Computed values

| formula | symmetry | functional | result |
|---|---|---|---|
| trigonal Cs₂Pd₄Al₃Ge₂ | P3̄m1 | r2SCAN+rVV10 | unit-cell volume (11 atoms) 271.9 Å³; volume per atom 24.72 Å³ |
| rhombohedral La₄N₂O | R3̄m | r2SCAN meta-GGA | unit cell volume (hexagonal axes, Z = 3) 448.0 Å³; volume per atom 21.33 Å³ |
| monoclinic Zr₄C₃ | C2/m | r2SCAN meta-GGA | volume of the conventional unit cell 210.1 Å³; number of atoms in the cell 14 |
| orthorhombic ZrTiNiSi₃ | Amm2 | HSE06 hybrid DFT | unit cell volume (12 atoms) 179.9 Å³ |
| tetragonal CaCu₄Sb₂ | P4₂/mnm | r2SCAN meta-GGA | unit cell volume 254.0 Å³; number of formula units Z 2 |
| rhombohedral RbInO₂ | R3̄m | DFT (PBEsol) | conventional cell volume (hexagonal axes) 183.5 Å³; number of atoms in the cell 12 |
| Zn4Ti3O10 | C2/c | HSE06 hybrid DFT | unit cell volume 1499 Å³; number of atoms in the cell 136 |
| trigonal PtHf₂Se₄S₂ | P3̄m1 | r2SCAN+D4 | conventional cell volume 212.4 Å³; number of atoms in the cell 9 |
| NiGa4Al5 | P4/mmm | r2SCAN meta-GGA | unit-cell volume (10 atoms) 154.9 Å³ |
| hexagonal MnAlC₂ | P6₃/mmc | r2SCAN meta-GGA | volume of the conventional unit cell 68.80 Å³; number of formula units Z 2 |
| Cs3SrSn2Cl9 | P-3m1 | r2SCAN+rVV10 | unit cell volume (15 atoms) 518.1 Å³; volume per atom 34.54 Å³ |
| Ta5B12 | R-3m | r2SCAN meta-GGA | unit cell volume (hexagonal axes, 51 atoms) 478.4 Å³ |